crystal & symmetry & case & method & remark & result \\
\hline
Hf₀.₆₃Zr₀.₂₂Ti₀.₁₅O₂ glass & - & - & r2SCAN+rVV10 & a learned potential made the glass & dens. 7.885 g/cm3; elastic modulus 151.937 GPa; mean coordination of the cations 6.400; average bond distance 2.095 angstrom; formation energy per atom (E_form) -3.659 eV/atom \\
SrBe₄SnO₇ & No. 186 & - & r2SCAN+rVV10 & - & crystallographic density D_x 4.96 g/cm3; formation energy with respect to competing phases -30 meV per atom; cohesive energy (E_coh) 6.02 eV/atom \\
BaSrIr & No. 11 & - & r2SCAN+rVV10 & elastically unstable & crystallographic density D_x 5.78 g/cm3 \\
AlNO4 & P21 & - & HSE06 & - & crystallographic density D_x 2.595 g/cm3; nearest-neighbor distance averaged over all atoms 1.413 angstrom; lattice parameter a 4.486 angstrom; cell parameter along the b axis 7.645 angstrom; c-axis length 4.516 angstrom; ∠(a, c) of the conventional cell 119.8 deg \\
V₂TiSiC₄ & No. 156 & - & r2SCAN & - & crystallographic density D_x 4.072 g/cm3; nearest-neighbor distance averaged over all atoms 1.912 angstrom; lattice parameter a 3.178 angstrom; c-axis length 10.53 angstrom; mean distance between the vanadium site and the 4 closest atoms 1.944 angstrom \\
BaPt2Sn2 & P4/nmm & - & r2SCAN & - & crystallographic density D_x 10.46 g/cm3; formation energy with respect to competing phases 11 meV per atom; cohesive energy (E_coh) 4.84 eV/atom; electronic DOS g(E_F) 0.47 per eV per atom \\
Ga₁₂Ge₆Te₈₂ glass & - & - & r2SCAN+rVV10 & a learned potential made the glass & dens. 5.500 g/cm3; elastic modulus 21.007 GPa; CN_avg 2.603; average bond distance 2.728 angstrom; formation energy per atom (E_form) -0.024 eV/atom \\
C3Bi2Se2 & C2/m & no spin & r2SCAN & - & crystallographic density D_x 6.43 g/cm3; cohesive energy (E_coh) 4.77 eV/atom; electronic DOS g(E_F) 0.069 per eV per atom \\